orthorhombic LiSrP (space group Cmcm) / GGA-PBEsol / cell volume: 258.8 Å³ / number of atoms in the cell: 12
rock salt lanthanum monosulfide / MACE-MPA-0 (machine-learned potential) / conventional cell volume (8 atoms): 203.1 Å³
rhombohedral GeSi5 (space group R32) / GFN1-xTB (tight binding) / unit cell volume (hexagonal axes): 805.8 Å³ / number of atoms in the cell: 36 / volume per atom: 22.38 Å³
tetragonal Cs2K (space group I4/mcm) / r²SCAN / volume of the unit cell: 1341 Å³ / number of formula units Z: 4
LaYGa (space group P4/nmm) / r²SCAN / cell volume V: 177.8 Å³ / number of atoms in the cell: 6 / volume per atom: 29.63 Å³
YPtPdIn (space group P63mc) / GGA-PBEsol / cell volume: 157.6 Å³ / number of atoms in the cell: 8
monoclinic K2LiBO3 (space group C2) / r²SCAN / cell volume (28 atoms): 377.4 Å³
BaSiSO6 (space group F-43m) / MACE-MPA-0 (machine-learned potential) / unit cell volume (36 atoms): 399.7 Å³